First-principles data

At the optPBE-vdW level, 3R-MoS$_2$ (R3m) shows a unit cell volume (hexagonal axes, Z = 3) of 168.8 Å³.
According to SevenNet-l3i5 (machine-learned potential), ordered Ga$_{0.25}$In$_{0.75}$Sb (Amm2) has a unit cell volume of 560.1 Å³ and a number of atoms in the cell of 16.
According to r²SCAN, Ti$_4$ZnCoN$_2$ (Amm2) has a unit cell volume of 191.3 Å³ and a number of atoms in the cell of 16.
At the r2SCAN+rVV10 level, Li$_2$BeI$_4$ (I-42m) shows a unit cell volume of 471.0 Å³, a number of atoms in the cell of 14 and a volume per atom of 33.64 Å³.
According to PBE+D4, Al$_3$N$_2$P (Amm2) (remark: doubtful: it relaxed to a cell whose proportions differ from the given one's by over 8%) has a unit cell volume of 405.8 Å³ and a number of atoms in the cell of 24.
At the PET-OMat-S (machine-learned potential) level, Rh$_2$Cu$_5$ (C2/c) shows a unit cell volume (28 atoms) of 352.9 Å³.
According to PET-MAD-S 1.6 (machine-learned potential), Zr3Nb2C5 (I4/mmm) has a unit cell volume of 245.2 Å³ and a number of formula units Z of 2.
At the r²SCAN level, GaOF (Pmn21) shows a unit cell volume of 62.82 Å³ and a number of atoms in the cell of 6.
According to r2SCAN+U+rVV10, GdCrBr6 (C2) has a unit cell volume (16 atoms) of 491.7 Å³.
At the r2SCAN+rVV10 level, Ba2(O2)F2 (C2/m) shows a unit cell volume of 212.8 Å³ and a number of formula units Z of 2.
At the r²SCAN level, Mg$_2$AgAuGa (P2$_1$/m) shows a unit cell volume (Z = 2) of 182.2 Å³.
According to PBE+D3, rocksalt RbF (Fm-3m) has a unit cell volume of 182.4 Å³ and a number of formula units Z of 4.
At the PBE+D2 level, Al$_2$AsSb (R3m) shows a unit cell volume (hexagonal axes) of 305.6 Å³ and a number of formula units Z of 3.
At the HSE06 level, Ga$_2$SiGeO$_6$ (P31m) shows a unit cell volume of 120.2 Å³, a number of formula units Z of 1 and a volume per atom of 12.02 Å³.
At the PBE level, SmRu$_2$ (R-3m) shows a unit cell volume (hexagonal axes) of 993.1 Å³ and a number of formula units Z of 18.
According to vdW-DF3-opt2, Cu$_3$Zn (I4/mmm) has a unit cell volume of 95.39 Å³, a number of atoms in the cell of 8 and a volume per atom of 11.92 Å³.